DFT results

Crystal	Space group	System	Functional	Remark	Result
cotunnite-type ZrO2	Pnma	(001) surface, 9.7 Å film	PBEsol	-	surface ionization energy 7.48 eV
strontium metavanadate (20-1)	C2/m	-	r2SCAN+rVV10	-	surface ionization energy 8.46 eV
ordered Hg0.25Zn0.75S (11-20)	P3m1	5.8 Å thin film	PBEsol	-	surface ionization energy 6.07 eV
ordered In0.2Al0.8Sb (100)	Imm2	8.9 Å thin film	PBE	-	surface ionization energy 4.82 eV
In2CS (11-20)	R3m	3.8 Å thin film	LDA	-	surface ionization energy 5.36 eV
gallium monotelluride	-	2D slab	rSCAN	-	ionization energy 5.55 eV
BeLiAs (100)	P4/nmm	11.2 Å thin film	SCAN	-	surface ionization energy 4.33 eV
Ga3AlAs4	R3m	(11-20) surface, 10.0 Å film	PBEsol	-	surface ionization energy 5.03 eV
zinc-blende tin monocarbide (110)	-	H-capped slab of thickness 5.3 Å	LDA	-	surface ionization energy 4.85 eV
PbCl2	-	sheet	PW91	-	ionization energy 7.38 eV
MoSTe	R3m	2D slab, layer count 1	PBE+D3(BJ)	doubtful	surface ionization energy 5.89 eV
Ga2NAs (11-20)	P3m1	3.6 Å thin film	RPBE	-	surface ionization energy 5.19 eV